{"formula": "trihafnium tetranitride", "sg": "Cmc21", "xc": "PBE", "volume of the unit cell [Å³]": 491.4, "number of atoms in the cell": 28}
{"formula": "TaNbWSi6", "sg": "Fmm2", "xc": "r2SCAN", "cell volume V (Z = 4) [Å³]": 509.8}
{"formula": "Na2CdGe2S6", "sg": "Cc", "xc": "PBEsol", "volume of the conventional unit cell (44 atoms) [Å³]": 1052, "volume per atom [Å³]": 23.92}
{"formula": "BeClF", "sg": "Cmc21", "xc": "r²SCANh", "cell volume V (Z = 4) [Å³]": 206.3}